Computed values

[HSE06 hybrid DFT] AgBS2 [I-42d, #122], (110) surface, S-terminated, with AgB beneath, from the bulk band edges: surface electron affinity χ = 3.13 eV